Simulation summary

## tetragonal MgNi₂Ga (space group P4/mmm, tetragonal)
DFT-r2SCAN results
Ni 3d partial density of states at the Fermi level per eV per Ni atom: 0.67
Ga 4s partial density of states at the Fermi level per eV per Ga atom: 0.056
Ga 4p partial density of states at the Fermi level per eV per Ga atom: 0.29

## Ce2UTaN6 (space group P21/c)
DFT-r2SCAN results
Ce 5d partial density of states at the Fermi level per eV per Ce atom: 0.020
Ce 4f partial density of states at the Fermi level per eV per Ce atom: 2.28
U 6d partial density of states at the Fermi level per eV per U atom: 0.035
U 5f partial density of states at the Fermi level per eV per U atom: 0.35
Ta 5d partial density of states at the Fermi level per eV per Ta atom: 0.090
N 2p partial density of states at the Fermi level per eV per N atom: 0.020

## orthorhombic La₂In₅Ge (space group Pbam, orthorhombic)
DFT-r2SCAN results
La 5d partial density of states at the Fermi level per eV per La atom: 0.46
La 4f partial density of states at the Fermi level per eV per La atom: 0.11
In 5s partial density of states at the Fermi level per eV per In atom: 0.068
In 5p partial density of states at the Fermi level per eV per In atom: 0.28
Ge 4s partial density of states at the Fermi level per eV per Ge atom: 0.072
Ge 4p partial density of states at the Fermi level per eV per Ge atom: 0.28

## hexagonal Pd₃Cu₃Ag (space group P6₃/m, hexagonal)
DFT-r2SCAN results
Pd 4d partial density of states at the Fermi level per eV per Pd atom: 0.66
Cu 3d partial density of states at the Fermi level per eV per Cu atom: 0.12
Ag 4d partial density of states at the Fermi level per eV per Ag atom: 0.042